Computed values

AsKO$_{5}$V [Pna2$_{1}$] / r2SCAN+U / magnetisation μ$_{0M}$: 0.10 T
V$_{3}$B$_{2}$(201) [P4/mbm] contact on AgInS$_{2}$(110) [I-42d] / r2SCAN+rVV10 with HSE06 band edges (remark: this method failed a lab check: a barrier's change between two metals on one substrate) / E$_{c}$ − E$_{F}$ at the interface: 0.267 eV / E$_{F}$ − E$_{v}$ at the interface: 1.19 eV
Cs$_{2}$HgRb$_{2}$Sb$_{2}$ [R-3m] / r2SCAN+rVV10 / unsigned quadrupole coupling constant (QCC) of Rb: 17.7 MHz / Rb NQR frequency ν$_{NQR}$ (highest line): 8.84 MHz / zz component of the Sb electric-field-gradient tensor in its principal axis system: 23.1 ×10²¹ V/m² / EFG asymmetry parameter η at the Sb site: 0.00 / unsigned quadrupole coupling constant (QCC) of Sb: 303 MHz / Sb NQR frequency ν$_{NQR}$ (highest line): 90.8 MHz
CuO$_{4}$PtZn [Imma], calculated at 600 K / DFT-r2SCAN / cubic anharmonic force as a percentage of the harmonic force at classical thermal displacements: 21 / percentage of the inverse lifetime of heat-carrying phonons due to four-phonon collisions: 10 / off-diagonal contribution to lattice thermal conductivity in percent: 3
AlRe$_{8}$Ti$_{3}$ [P3m1], (0001) plane strained biaxially by +3%, remaining dimensions unchanged / DFT-r2SCAN (remark: doubtful: the average over energy may be far from the value at the Fermi level itself, and can even change the other way) / average DOS within approximately ±0.4 eV of the Fermi level: 0.801 states/eV per atom
AlCu$_{2}$GaTe$_{4}$ [I-4], p-type transport / r2SCAN+SOC (remark: The undoped crystal's own electrons and holes change the coefficient by 10 μV/K or more up to 10¹⁸ per cm³ at 900 K, and the second set's often at heavier doping and lower temperature too. Those values hang on the gap, and on giving electrons and holes the same relaxation time. r2SCAN usually makes a gap too narrow. HSE06 gives these bands a gap of 1.39 eV) / (PF/τ)_max (300 K): 5.5 ×10¹⁰ W/(m K² s) / (PF/τ)_max (600 K): 20 ×10¹⁰ W/(m K² s) / (PF/τ)_max (900 K): 40 ×10¹⁰ W/(m K² s)
GeSi$_{4}$Sn [P3m1] / DFT-PBEsol / volume: 22.6 Å3/atom
FeLaO$_{6}$RuSr [Pc] / r2SCAN+U / lanthanum 5d occupation number per atom: 1.2 / band center ε_5d − E$_{VBM}$ of occupied La states: -4.45 eV / lanthanum 4f occupation number per atom: 0.2 / band center ε_4f − E$_{VBM}$ of occupied La states: -3.43 eV / iron 3d occupation number per atom: 5.7 / band center ε_3d − E$_{VBM}$ of occupied Fe states: -6.83 eV
Fe$_{2}$ScSi$_{4}$Tb(211) surface [P2$_{1}$/m], non-spin-polarized / DFT-r2SCAN / E$_{vac}$ − E$_{F}$: 4.34 eV
MgOsSe$_{4}$ [Pna2$_{1}$] / DFT-r2SCAN / shear modulus G: 58 GPa / Young's modulus (Y): 145 GPa
MoSe$_{4}$Te$_{2}$W$_{2}$ [P3m1] / r2SCAN+rVV10 / tellurium 5p occupation number per atom: 4.0 / band center ε_5p − E$_{VBM}$ of occupied Te states: -3.19 eV / selenium 4p occupation number per atom: 4.3 / band center ε_4p − E$_{VBM}$ of occupied Se states: -3.93 eV
scheelite-type PbWO4 [I41/a], +0.5% uniaxial strain along [001] / v2-sregTM / calculated direct gap E$_{g}$,dir: 3.601 eV; vs observed: unstrained PbWO4 (scheelite, I41/a): band gap = 3.9 eV
AlLa$_{2}$Pt$_{2}$ [C2/c] / DFT-r2SCAN / imaginary part of the interband dielectric function at 3 eV: 9.2 / imaginary part of the interband dielectric function at 5 eV: 8.8
Cr4GaAl [P4/mmm] / DFT-r2SCAN / B$_{0}$: 106 GPa
BrCdO$_{4}$Re [C2/m] / DFT-r2SCAN / DOS effective mass m$_{d}$* of the conduction band: 6.3 mₑ / effective density of states at the conduction band edge at 300 K: 4e+20 per cm³ / ΔE to next CB: 0.11 eV / effective mass of holes: 3.6 mₑ / hole density-of-states effective mass: 5.5 mₑ / N$_{v}$ at 300 K: 3.2e+20 per cm³
KWO(P2O7) [P21/c] / r2SCAN+U shifted to the HSE06 gap / energy at which direct absorption first reaches 1 per micrometre: 5.11 eV / calculated excess of the optical onset over the energy gap: 2.20 eV / energy at which direct absorption first reaches 10 per micrometre: 5.38 eV / direct contribution to the absorption coefficient at 589 nm: 0.00 per μm / theoretical maximum power conversion efficiency of a 0.5 μm thick solar cell from direct absorption: 1.2 %